DFT results

r2SCAN+rVV10 run on SrEuS2 (space group P4/mmm) finished: unit cell volume (Z = 1) = 104.6 Å³
r²SCAN run on Fe14MnCr (space group Cmmm) finished: volume of the unit cell (32 atoms) = 380.8 Å³
BEEF-vdW run on portlandite CaO2H2 finished: unit cell volume (Z = 1) = 60.70 Å³
GGA-PBEsol run on Zr4IrZn3 (space group Pmmm) finished: volume of the conventional unit cell = 141.0 Å³, number of formula units Z = 1